Simulation summary

Sr2Pd3Ga [P63/mmc] | r²SCAN | energy above hull (E_hull) 54 meV atom⁻¹ | cohesive energy per atom 3.78 eV atom⁻¹ | DOS at E_F 0.52 per eV per atom | band value of the electronic specific heat coefficient 7.32 mJ/(mol K²) | theoretical density 7.61 g/cc